Simulation summary

compound  space group  system  method  result
calcium aluminum arsenide CaAl₂As₂  R3̄m  -  r2SCAN shifted to the HSE06 gap  long-wavelength limit of the optical refractive index n∞ 3.11; electronic part of the relative permittivity (εel) 9.68; refractive index at a wavelength of 589 nm 3.70; Δn (long-wavelength limit) 0.068; optical birefringence at 589 nm 0.410; lowest photon energy with direct absorption coefficient α_dir ≥ 1 μm⁻¹ 1.99 eV
intermetallic VCuAl  P4/nmm  -0.5% biaxial strain parallel to (100)  DFT (r2SCAN)  cell volume per atom 13 Å3/atom